First-principles data

barium tin fluoride (Ba$_4$SnF$_{10}$) (#87) was studied in r²SCAN, where its electron density of states mass equals 2.1 m_e, its effective density of conduction states at 300 K equals 7.5e+19 per cm³, its distance to the next conduction band equals 0.27 eV, its hole mass equals 7.1 m_e, its hole density of states mass equals 13 m_e and its effective density of valence states at 300 K equals 1.2e+21 per cm³.